Computed values

r²SCAN predicts that Hf3N8NbSc3 (space group R-3m) has a volume-normalised absorption cross-section of a small spherical particle in water over 400–700 nm of 7.5 μm²/μm³ and a volume-normalised absorption cross-section of a small spherical particle in water over 700–1350 nm of 28 μm²/μm³. r²SCAN gives InPd2Sb (space group P-6m2) a volume-normalised absorption cross-section of a small spherical particle in water over 400–700 nm of 17 μm²/μm³ and a volume-normalised absorption cross-section of a small spherical particle in water over 700–1350 nm of 5.7 μm²/μm³. r²SCAN predicts that BaCuNi2 (space group R3m) has a volume-normalised absorption cross-section of a small spherical particle in water over 400–700 nm of 18 μm²/μm³ and a volume-normalised absorption cross-section of a small spherical particle in water over 700–1350 nm of 5.2 μm²/μm³. r2SCAN+rVV10 predicts that SbSnTe4 (space group C2/m) has a volume-normalised absorption cross-section of a small spherical particle in water over 400–700 nm of 14 μm²/μm³ and a volume-normalised absorption cross-section of a small spherical particle in water over 700–1350 nm of 3.4 μm²/μm³. r2SCAN+rVV10 predicts that BiGaIn3 (space group P2_1/m) has a volume-normalised absorption cross-section of a small spherical particle in water over 400–700 nm of 6.4 μm²/μm³ and a volume-normalised absorption cross-section of a small spherical particle in water over 700–1350 nm of 2.0 μm²/μm³. r²SCAN predicts that BrCu6LuO8 (space group Fm-3m) has a volume-normalised absorption cross-section of a small spherical particle in water over 400–700 nm of 20 μm²/μm³ and a volume-normalised absorption cross-section of a small spherical particle in water over 700–1350 nm of 7.1 μm²/μm³. r²SCAN gives Ga4LaPt (space group Cmcm) a volume-normalised absorption cross-section of a small spherical particle in water over 400–700 nm of 14 μm²/μm³ and a volume-normalised absorption cross-section of a small spherical particle in water over 700–1350 nm of 4.0 μm²/μm³. r²SCAN predicts that TmRhB4 (space group Pbam) has a volume-normalised absorption cross-section of a small spherical particle in water over 400–700 nm of 12 μm²/μm³ and a volume-normalised absorption cross-section of a small spherical particle in water over 700–1350 nm of 6.1 μm²/μm³. r²SCAN gives AuCuPd2 (space group P4/mmm) a volume-normalised absorption cross-section of a small spherical particle in water over 400–700 nm of 20 μm²/μm³ and a volume-normalised absorption cross-section of a small spherical particle in water over 700–1350 nm of 4.6 μm²/μm³. r²SCAN predicts that Au2HfZr3 (space group P4mm) has a volume-normalised absorption cross-section of a small spherical particle in water over 400–700 nm of 13 μm²/μm³ and a volume-normalised absorption cross-section of a small spherical particle in water over 700–1350 nm of 4.6 μm²/μm³. r²SCAN predicts that Ba2NbO6Ru (space group Fm-3m) has a volume-normalised absorption cross-section of a small spherical particle in water over 400–700 nm of 9.2 μm²/μm³ and a volume-normalised absorption cross-section of a small spherical particle in water over 700–1350 nm of 0.67 μm²/μm³. r²SCAN gives Ga5Ru2Sr (space group Immm) a volume-normalised absorption cross-section of a small spherical particle in water over 400–700 nm of 22 μm²/μm³ and a volume-normalised absorption cross-section of a small spherical particle in water over 700–1350 nm of 5.8 μm²/μm³. r²SCAN gives Al2Ru2Sc (space group P4/mbm) a volume-normalised absorption cross-section of a small spherical particle in water over 400–700 nm of 18 μm²/μm³ and a volume-normalised absorption cross-section of a small spherical particle in water over 700–1350 nm of 4.5 μm²/μm³. r²SCAN predicts that Al6HfSc5 (space group Immm) has a volume-normalised absorption cross-section of a small spherical particle in water over 400–700 nm of 14 μm²/μm³ and a volume-normalised absorption cross-section of a small spherical particle in water over 700–1350 nm of 3.6 μm²/μm³. r²SCAN predicts that Sc4PdZn3 (space group P4/mmm) has a volume-normalised absorption cross-section of a small spherical particle in water over 400–700 nm of 21 μm²/μm³ and a volume-normalised absorption cross-section of a small spherical particle in water over 700–1350 nm of 8.0 μm²/μm³. r²SCAN gives SrCaAgGa (space group Amm2) a volume-normalised absorption cross-section of a small spherical particle in water over 400–700 nm of 37 μm²/μm³ and a volume-normalised absorption cross-section of a small spherical particle in water over 700–1350 nm of 6.8 μm²/μm³.